DFT results

Within HSE06, trigonal Mn-Fe-Co-Pt compound MnFe2Co4Pt2 (P3m1, no. 156) (remark: another spin order may be lower) is found to have a net moment per formula unit of 18.44 μB.
Within r2SCAN, La3Au8Al3 (C2/m) is found to have a net moment per formula unit of 0.00 μB.
monoclinic Mn3 S2 Te2 Zn1 (Pm, no. 6) was studied in r²SCAN+rVV10, where its net moment per formula unit equals 0.00 μB.
Ca2BN2(N3) (C2/m) was studied in HSE06, where its net moment per formula unit equals 0.00 μB.
monoclinic SnWO4 (tin tungsten oxide) (C2/c, no. 15) was studied in HSE06, where its net moment per formula unit equals 0.00 μB.
Within r²SCAN+rVV10, monoclinic Am1 Ge1 K1 S4 (P21, no. 4) is found to have a net moment per formula unit of 6.00 μB.
Within r²SCAN+rVV10, trigonal MnZrSe3 (manganese zirconium selenide) (P-31c, no. 163) is found to have a net moment per formula unit of 0.00 μB.
Within r2SCAN, hexagonal NbWB4 (niobium tungsten boride) (P6/mmm, no. 191) is found to have a net moment per formula unit of 0.00 μB.
rhombohedral Sc-Co-Zn-Ga compound Sc4CoZnGa2 (R-3m, no. 166) was studied in BEEF-vdW (remark: another spin order may be lower), where its net moment per formula unit equals 0.56 μB.
Within LDA, orthorhombic Mn-Fe-Pt-Pd compound MnFePtPd (Imm2, no. 44) is found to have a net moment per formula unit of 0.00 μB.
Within r2SCAN, tetragonal Mg-Ag compound Mg3Ag4 (I4/mmm, no. 139) is found to have a net moment per formula unit of 0.00 μB.
Within r2SCAN, orthorhombic Lu-Pd compound Lu3Pd (Pnma, no. 62) is found to have a net moment per formula unit of 0.57 μB.
Within r2SCAN, tetragonal KCu4SnSe4 (potassium copper tin selenide) (P4/mmm, no. 123) is found to have a net moment per formula unit of 0.00 μB.
rhombohedral NbV2C2 (niobium vanadium carbide) (R-3m, no. 166) was studied in r2SCAN, where its net moment per formula unit equals 0.00 μB.
tetragonal As1 Co2 P1 Sr1 (I4mm, no. 107) was studied in PBEsol+SOC, where its net moment per formula unit equals 0.59 μB.
orthorhombic Al2 O7 Si2 (Aea2, no. 41) was studied in r2SCAN, where its net moment per formula unit equals 0.00 μB.
Within r2SCAN, tetragonal Ba-La-In compound BaLa2In2 (P4/mbm, no. 127) is found to have a net moment per formula unit of 0.35 μB.
Within r²SCAN+rVV10, cubic RaSr3Ti4O12 (radium strontium titanium oxide) (Im-3m, no. 229) is found to have a net moment per formula unit of 0.00 μB.
Within r²SCAN+SOC, cubic Co3AgC (cobalt silver carbide) (Pm-3m, no. 221) (remark: another spin order may be lower) is found to have a net moment per formula unit of 4.65 μB.
monoclinic RbCuCoCl4 (rubidium copper cobalt chloride) (P21/m, no. 11) was studied in r²SCAN+U+rVV10, where its net moment per formula unit equals 0.00 μB.
NaReN2 (P63/mmc) was studied in r²SCAN+rVV10, where its net moment per formula unit equals 0.00 μB.
rhombohedral C1 Cd1 N2 (R-3m, no. 166) was studied in HSE06, where its net moment per formula unit equals 0.00 μB.
monoclinic TiV2O6 (titanium vanadium oxide) (Cm, no. 8) was studied in r²SCAN+U, where its net moment per formula unit equals 0.00 μB.
Within r2SCAN, tetragonal Ti-Co-Be compound TiCo2Be (P4/mmm, no. 123) is found to have a net moment per formula unit of 0.00 μB.